{"compound": "PaHBr6", "space_group": "P-1", "method": "r2SCAN+rVV10", "DOS effective mass md* of the conduction band [m₀]": 35, "conduction-band effective DOS at 300 K [per cm³]": 5.3e+21, "splitting between the lowest and second-lowest conduction bands [eV]": 0.12, "mh [m₀]": 3.5, "effective hole mass for density of states calculations [m₀]": 7.8, "effective density of states for holes at T = 300 K [per cm³]": 5.4e+20}
{"compound": "CsCl-type AuCs", "space_group": "Pm-3m", "method": "DFT-r2SCAN", "DOS effective mass md* of the conduction band [m₀]": 0.63, "conduction-band effective DOS at 300 K [per cm³]": 1.3e+19, "splitting between the lowest and second-lowest conduction bands [eV]": 2.93, "mh [m₀]": 0.24, "effective hole mass for density of states calculations [m₀]": 0.22, "effective density of states for holes at T = 300 K [per cm³]": 2.6e+18}
{"compound": "NiAg2CaF6", "space_group": "Pmmn", "method": "r2SCAN+U", "DOS effective mass md* of the conduction band [m₀]": 0.45, "conduction-band effective DOS at 300 K [per cm³]": 7.5e+18, "splitting between the lowest CB and the next like-spin CB [eV]": 1.99, "E_CBM(opposite spin) − E_CBM [eV]": 0.02, "mh [m₀]": 16, "effective hole mass for density of states calculations [m₀]": 18}
{"compound": "Ca4SbPO", "space_group": "I4mm", "method": "DFT-r2SCAN", "DOS effective mass md* of the conduction band [m₀]": 0.37, "conduction-band effective DOS at 300 K [per cm³]": 5.7e+18, "splitting between the lowest and second-lowest conduction bands [eV]": 0.47, "mh [m₀]": 0.48, "effective hole mass for density of states calculations [m₀]": 1.1, "effective density of states for holes at T = 300 K [per cm³]": 3.1e+19}
{"compound": "NbKRbCl6", "space_group": "P-31c", "method": "r2SCAN+rVV10", "DOS effective mass md* of the conduction band [m₀]": 6.0, "conduction-band effective DOS at 300 K [per cm³]": 3.7e+20, "splitting between the lowest CB and the next like-spin CB [eV]": 0.00, "E_CBM(opposite spin) − E_CBM [eV]": 0.44, "mh [m₀]": 9.4, "effective hole mass for density of states calculations [m₀]": 5.6}
{"compound": "Cd2KCs3Br8", "space_group": "P-3m1", "method": "r2SCAN+rVV10", "DOS effective mass md* of the conduction band [m₀]": 0.41, "conduction-band effective DOS at 300 K [per cm³]": 6.5e+18, "splitting between the lowest and second-lowest conduction bands [eV]": 0.80, "mh [m₀]": 3.3, "effective hole mass for density of states calculations [m₀]": 4.8, "effective density of states for holes at T = 300 K [per cm³]": 2.7e+20}
{"compound": "Na3As", "space_group": "P6_3/mmc", "method": "DFT-r2SCAN", "DOS effective mass md* of the conduction band [m₀]": 0.10, "conduction-band effective DOS at 300 K [per cm³]": 8.5e+17, "splitting between the lowest and second-lowest conduction bands [eV]": 2.02, "mh [m₀]": 1.8, "effective hole mass for density of states calculations [m₀]": 3.9, "effective density of states for holes at T = 300 K [per cm³]": 1.9e+20}
{"compound": "MnAg2Cs2Cl6", "space_group": "C2/m", "method": "r2SCAN+U+rVV10", "DOS effective mass md* of the conduction band [m₀]": 0.43, "conduction-band effective DOS at 300 K [per cm³]": 7e+18, "splitting between the lowest CB and the next like-spin CB [eV]": 0.92, "mh [m₀]": 3.9, "effective hole mass for density of states calculations [m₀]": 5.2, "effective density of states for holes at T = 300 K [per cm³]": 3e+20}
{"compound": "Co2GeO3", "space_group": "P-1", "method": "r2SCAN+U", "DOS effective mass md* of the conduction band [m₀]": 3.6, "conduction-band effective DOS at 300 K [per cm³]": 1.7e+20, "splitting between the lowest CB and the next like-spin CB [eV]": 0.13, "mh [m₀]": 1.7, "effective hole mass for density of states calculations [m₀]": 2.3, "effective density of states for holes at T = 300 K [per cm³]": 9e+19}
{"compound": "C4H20B6N2O14", "space_group": "P-1", "method": "r2SCAN+rVV10", "DOS effective mass md* of the conduction band [m₀]": 0.74, "conduction-band effective DOS at 300 K [per cm³]": 1.6e+19, "splitting between the lowest and second-lowest conduction bands [eV]": 0.94, "mh [m₀]": 18, "effective hole mass for density of states calculations [m₀]": 14, "effective density of states for holes at T = 300 K [per cm³]": 1.3e+21}
{"compound": "Ce3As2N2", "space_group": "C2/m", "method": "DFT-r2SCAN", "DOS effective mass md* of the conduction band [m₀]": 10, "conduction-band effective DOS at 300 K [per cm³]": 8.3e+20, "splitting between the lowest and second-lowest conduction bands [eV]": 0.00, "mh [m₀]": 1.2, "effective hole mass for density of states calculations [m₀]": 2.3, "effective density of states for holes at T = 300 K [per cm³]": 8.7e+19}
{"compound": "Sn2CaF6", "space_group": "C2/c", "method": "DFT-r2SCAN", "DOS effective mass md* of the conduction band [m₀]": 6.0, "conduction-band effective DOS at 300 K [per cm³]": 3.7e+20, "splitting between the lowest and second-lowest conduction bands [eV]": 0.12, "mh [m₀]": 1.5, "effective hole mass for density of states calculations [m₀]": 2.1, "effective density of states for holes at T = 300 K [per cm³]": 7.4e+19}